Simulation summary

According to r²SCAN, Pd2Cu3 (space group C2/m) has a bulk modulus of 171 GPa. According to r²SCAN + SOC, p-type carriers in ThPtSn (space group F-43m, cubic) (remark: The undoped crystal's own electrons and holes change the coefficient by 10 μV/K or more up to 10¹⁸ per cm³ at 600 K and up to 10¹⁹ at 900 K, and the second set's often at heavier doping and lower temperature too. Those values hang on the gap, and on giving electrons and holes the same relaxation time. HSE06 gives these bands a gap of 0.95 eV) has a highest power factor over relaxation time (300 K) of 22 ×10¹⁰ W/(m K² s), a highest power factor over relaxation time (600 K) of 56 ×10¹⁰ W/(m K² s) and a highest power factor over relaxation time (900 K) of 82 ×10¹⁰ W/(m K² s). At the r²SCAN level, Lu<sub>2</sub>Zn<sub>2</sub>O<sub>5</sub> (space group Pnnm, orthorhombic) shows a volume of 12.6 Å³ per atom. At the WC level, V<sub>6</sub>PtIn (space group Pm-3, cubic) shows a density of states within about 0.2 eV of the Fermi level of 1.449 states/eV per atom. According to r²SCAN, Zr<sub>3</sub>RuCu (space group Cmcm, orthorhombic) has a unscreened plasma energy of free electrons of 2.97 eV, a least unscreened plasma energy over polarisations of 2.69 eV, a lowest plasmon of 15.24 eV, a plasmonic quality −ε1/ε2 at 633 nm of 0.10, a sunlight absorbed by an opaque piece of 39 % and a daylight through a 10 nm film of 21 %. At the PBEsol+DMFT at 600 K with a fixed double counting level, Pd2CoSi (space group Pnma) (double counting: fixed, bands: pbesol, kelvin: 600) shows a magnetic ions' share of the states at the poorer edge of the gap by DMFT, taken as 0 if there is no gap or a wide band sets it of 0.00 %. At the r²SCAN level, Pd<sub>13</sub>In<sub>5</sub> (space group C2/m, monoclinic) shows a mean Bader charge (Pd) of -0.30 e and a mean Bader charge (In) of 0.79 e. According to r²SCAN, bismuth(III) carbonate (space group I2<sub>1</sub>3, cubic) has a mean Bader basin volume (Bi) of 17.3 Å³, a mean Bader basin volume (C) of 3.4 Å³ and a mean Bader basin volume (O) of 15.4 Å³. According to r²SCAN, SrCu<sub>2</sub>Al<sub>2</sub> (space group I4/mmm, tetragonal) has an electrons per atom (filled shells, Cu 3d) of 9.8, a band centre from the Fermi level (filled shells, Cu 3d) of -3.27 eV, an electrons per atom (filled shells, Al 3p) of 2.6 and a band centre from the Fermi level (filled shells, Al 3p) of -2.74 eV. At the GGA-PBEsol level, TaCo<sub>3</sub> (space group I4/mmm, tetragonal) shows an energy of formation of -0.18 eV per atom. At the r²SCAN level, the (010) surface of Li2TaO3 (space group C2/m) (8.8 Å film) shows a surface electron affinity of 2.57 eV. At the r²SCAN+rVV10 with HSE06 band edges level, a vertical MoSi<sub>2</sub>N<sub>4</sub>/gallium selenide heterostructure of monolayers shows an electron barrier from the lower sheet into the upper of -0.247 eV.